Calculated properties

Bi2Se (P-3m1) by r2SCAN+rVV10 → ħω_p 3.02 eV, root-mean-square Fermi velocity 4.78 ×10⁵ m/s, bulk resistivity × electron mean free path 27.6 ×10⁻¹⁶ Ω m², lowest Drude plasma frequency 2.33 eV, maximum plasma energy ħω_p 3.31 eV, electrical resistivity times electron mean free path (ρ·λ) for transport along the best axis 23.1 ×10⁻¹⁶ Ω m²
FeAg2GeSe4 (#31) by r²SCAN → mean Bader atomic volume of silver 23.4 Å³, mean Bader atomic volume of iron 14.7 Å³, mean Bader atomic volume of germanium 16.5 Å³, mean Bader atomic volume of selenium 30.0 Å³
RuGdO4 (#15) by r²SCAN → ΔE_hull 51 meV/atom, cohesive energy Ec 5.81 eV atom⁻¹, calculated density 7.27 g cm⁻³
Sc3Hf3MnTe2 (P-62m) by r²SCAN → normalized volume derivative of the magnetic moment, (V/M)(dM/dV) 1.86, inverse volume compressibility 73.3 GPa
Cu3SiO4 (C2) by HSE → formation energy -1.32 eV atom⁻¹
ZnCr3S6O24 (#146) by r2SCAN+U → elastic constant C11 106 GPa, elastic constant C12 22.5 GPa, elastic constant C13 44.1 GPa, elastic constant C33 102 GPa, elastic constant C44 43.6 GPa, elastic constant C14 -7.3 GPa
sodium hydride (NaH) (#225) by DFT-LDA → Hill shear modulus 23.07 GPa, E_VRH 54.19 GPa, single-crystal elastic constant C11 56.03 GPa, single-crystal elastic constant C12 13.59 GPa, single-crystal elastic constant C44 24.40 GPa
C11H13N3O8 (#2) by r2SCAN+rVV10 → splitting of the top two valence bands 0.03 eV